Calculations on orthorhombic CsPbMoF6 in Imma with r2SCAN+U yield a computed band gap E_g of 3.2 eV. Calculations on tetragonal Ag4ZnF6 in P4/mnc with DFT-HSE06 yield a computed band gap E_g of 2.5 eV. Calculations on rhombohedral Sc3MoHf3N8 in R-3m with PBEsol+DMFT yield a computed band gap E_g of 0.0 eV. With LAK, we obtain for rhombohedral Y3AlSb4 in R3m a computed band gap E_g of 1.4 eV.